Computed values

formula, space group, functional, intrinsic thermopower along the most conductive direction at 600 K [uV/K], intrinsic thermopower along the most conductive direction at 900 K [uV/K], 600 K undoped thermopower along the axis of second-highest σ [uV/K], 900 K undoped thermopower along the axis of second-highest σ [uV/K], "thermopower S at 600 K (undoped, direction of third-highest electrical conductivity) [uV/K]", "thermopower S at 900 K (undoped, direction of third-highest electrical conductivity) [uV/K]"
monoclinic InSe, C2/m, r2SCAN + SOC, -192, -183, -116, -115, -276, -285